Simulation summary

At the SevenNet-0 (machine-learned potential) level, BaLa₅Te₈ (I4̄) (remark: without LO-TO splitting) shows a top zone-centre optical mode of 102 1/cm.

According to r²SCAN+rVV10, Bi₂GeSe₅ (P3̄m1) has a volumetric mass density of 6.36 g cm⁻³, an energy above the convex hull of competing phases of 160 meV atom⁻¹, a cohesive energy E_c of 3.06 eV/atom and a DOS at the Fermi level of 0.17 per eV per atom.